Computed values

formula	symmetry	functional	heat capacity at constant pressure at room temperature (r2SCAN) [J/(mol K)]
Zr3OsB4	Pmmm	r2SCAN, quasi-harmonic to first order, at constant pressure, with the electrons' part, if any	149.6
CCr2Ga	P6_3/mmc	r2SCAN, quasi-harmonic to first order, at constant pressure, with the electrons' part, if any	82.4
L10 MnPd	P4/mmm	r2SCAN, quasi-harmonic to first order, at constant pressure, with the electrons' part, if any	48.6
SiZr3	P4_2/n	r2SCAN, quasi-harmonic to first order, at constant pressure, with the electrons' part, if any	96.0